Computed values

## Cu2GaBS4 in I-4
PBEsol+D3(BJ) results
energy of formation: -0.58 eV/atom

## Cu2Ga2S5 in P63/mmc
rev-vdW-DF2 results
energy of formation: -0.50 eV/atom

## tetragonal trinickel phosphide
r²SCAN+D3 results
energy of formation: -0.47 eV/atom
experiment: formation enthalpy -52.57 kcal/mol, or -0.5699 eV/atom (298 K)

## Y4GeS3 in R-3m
DFT-r2SCAN results
energy of formation: -1.98 eV/atom

## Pd4Pt3Cu2 in C2/m
DFT-r2SCAN results
energy of formation: -0.04 eV/atom

## K3La2SmTe6 in C2/m
r²SCAN+rVV10 results
energy of formation: -1.72 eV/atom

## PbTaS3 in Pnma
DFT-r2SCAN results
energy of formation: -0.92 eV/atom

## BaIrGa6 in P4/mmm
optB88-vdW results
remark: doubtful: it includes the strain energy of another functional's geometry
energy of formation: -0.44 eV/atom

## IrNiAg2Al6 in Amm2
PET-OMat-S (machine-learned potential) results
energy of formation: -0.28 eV/atom

## PtSiGe in I-4
DFT-PBEsol results
energy of formation: -0.41 eV/atom

## Ta3Ir3Ge2Si in P-62m
DFT-PBEsol results
energy of formation: -0.52 eV/atom

## Mg10NbV5O16 in Cm
r²SCAN+U results
energy of formation: -2.65 eV/atom